Calculated properties

HgVSe2 (P63/mmc); r2SCAN+rVV10; volume of the unit cell 178.9 Å³; number of atoms in the cell 8; volume per atom 22.36 Å³
BaCuAs (barium copper arsenide) (P-6m2); LDA; volume of the unit cell (Z = 1) 70.55 Å³
Ca3SbTe (P3m1); r2SCAN+rVV10; volume of the unit cell 166.0 Å³; number of formula units Z 1; volume per atom 33.20 Å³
SrAg2RuCl8 (strontium silver ruthenium chloride) (P-1); r2SCAN+rVV10; volume of the unit cell (Z = 1) 286.4 Å³
CdAl2Te4 (I222); r2SCAN+rVV10; volume of the unit cell 462.8 Å³; number of atoms in the cell 14
Hg4SSe2Te (P-4m2); PET-OMat-S (machine-learned potential); volume of the unit cell 250.3 Å³; number of formula units Z 1
Sr2Pt2Si3Ge3 (C2); PBEsol; volume of the unit cell 384.5 Å³; number of formula units Z 2; volume per atom 19.22 Å³
Ca-Y-Ir compound CaYIr4 (F-43m); r2SCAN+rVV10; volume of the unit cell (Z = 4) 423.1 Å³
aluminium monoxycarbide (R-3m); MACE-MPA-0 (machine-learned potential); volume of the unit cell (hexagonal axes) 247.8 Å³; number of atoms in the cell 24
stannite copper zinc silicon selenide; HSE06; volume of the unit cell (Z = 2) 343.9 Å³
SnZnS2 (R-3m); LDA; volume of the unit cell (hexagonal axes, Z = 3) 229.1 Å³
Cu10SnGe (copper tin germanide) (C2/m); PET-OMat-S (machine-learned potential); volume of the unit cell 312.9 Å³; number of formula units Z 2
Y2AgO2 (I4/mmm); LDA; volume of the unit cell 171.4 Å³; number of atoms in the cell 10
zirconium cobalt trihydride (Cmcm); MACE-MPA-0 (machine-learned potential); volume of the unit cell 157.0 Å³; number of formula units Z 4; volume per atom 7.848 Å³
KCr2H5 (potassium chromium hydride) (Imm2); r2SCAN; volume of the unit cell (Z = 2) 186.9 Å³
tin(IV) sulfide (Pa-3); PBEsol; volume of the unit cell (Z = 4) 250.1 Å³
Ti-V-Mo compound TiV2Mo (F-43m); PET-OMat-S (machine-learned potential); volume of the unit cell 235.5 Å³; number of atoms in the cell 16; volume per atom 14.72 Å³
CsCl-type LiPd (Pm-3m); r2SCAN+rVV10; volume of the unit cell (2 atoms) 25.52 Å³
L12 Ni3Pd; HISS; volume of the unit cell (4 atoms) 51.99 Å³
Al2SSe2 (Imm2); MACE-MPA-0 (machine-learned potential); volume of the unit cell 247.4 Å³; number of atoms in the cell 10
GdCuO2 (gadolinium copper oxide) (P63/mmc); r2SCAN; volume of the unit cell 128.3 Å³; number of formula units Z 2
RbAgAu2Te2 (rubidium silver gold telluride) (C2/m); r2SCAN+rVV10; volume of the unit cell (12 atoms) 395.5 Å³
Na2CaCrO4 (sodium calcium chromium oxide) (Pmn21); r2SCAN+U; volume of the unit cell (Z = 2) 228.6 Å³; volume per atom 14.29 Å³
Co4GaSe8 (cobalt gallium selenide) (F-43m); r2SCAN+rVV10; volume of the unit cell (52 atoms) 999.0 Å³